1. ErSrF5 (C2/c): DFT (r2SCAN) electron density of states mass 0.70 m_e, effective density of conduction states at 300 K 1.5e+19 per cm³, distance to the next conduction band 0.60 eV, hole mass 4.1 m_e, hole density of states mass 3.7 m_e, effective density of valence states at 300 K 1.8e+20 per cm³